At the Boltzmann equation in r2SCAN, with B's mass set to 27 level, AlBN2 (space group P-4m2) (temperature: 300, grain: 20, mass of: B, mass: 27.0) shows a relative coherence contribution to the lattice thermal conductivity at 300 K (BTE, r2SCAN, one element's mass changed) of 0.28 %, a relative weight of four-phonon processes in the scattering of heat-conducting phonons at 300 K after changing the mass of one atomic species (r2SCAN Boltzmann transport) of 3.1 %, a mean free path Λ50 at which the normalized cumulative κ_lat reaches 0.5 (r²SCAN BTE, one element's mass modified, T = 300 K) of 61.9 nm, a BTE-calculated LTC along the a axis at 300 K using r2SCAN with one element assigned a different mass of 69.51 W m-1 K-1, a κL along b at 300 K (r2SCAN, phonon BTE, modified mass for one element) of 69.51 W m-1 K-1 and a lattice thermal conductivity along the c axis at 300 K (BTE, r2SCAN, one element's mass modified) of 47.62 W m-1 K-1. At the Boltzmann equation in r2SCAN+rVV10, with Zn's mass set to 9 level, ordered Mg0.5Zn0.5Te (space group P-4m2) (temperature: 300, mass of: Zn, mass: 9.0) shows a relative coherence contribution to the lattice thermal conductivity at 300 K (BTE, r2SCAN, one element's mass changed) of 0.34 %, a relative weight of four-phonon processes in the scattering of heat-conducting phonons at 300 K after changing the mass of one atomic species (r2SCAN Boltzmann transport) of 16.7 %, a mean free path Λ50 at which the normalized cumulative κ_lat reaches 0.5 (r²SCAN BTE, one element's mass modified, T = 300 K) of 139.9 nm, a BTE-calculated LTC along the a axis at 300 K using r2SCAN with one element assigned a different mass of 15.30 W m-1 K-1, a κL along b at 300 K (r2SCAN, phonon BTE, modified mass for one element) of 15.30 W m-1 K-1 and a lattice thermal conductivity along the c axis at 300 K (BTE, r2SCAN, one element's mass modified) of 14.11 W m-1 K-1.